Calculated properties

Boltzmann equation in the hybrid HSE06 run on BaCu2O2 (I41/amd), temperature: 150 finished: direction-averaged lattice thermal conductivity κ_lat at 150 K from the HSE06 phonon BTE = 4.91 W/m·K, smallest eigenvalue of κ_lat (HSE06, phonon BTE, T = 150 K) = 3.59 W/m·K, highest-to-lowest directional ratio of lattice thermal conductivity κ_l at 150 K obtained by solving the BTE with HSE06 = 1.55, HSE06 mean relative line width of the phonon modes at 150 K from the Peierls-Boltzmann equation = 2.09 %, off-diagonal share of the lattice thermal conductivity at 150 K in an HSE06 BTE calculation = 4.84 %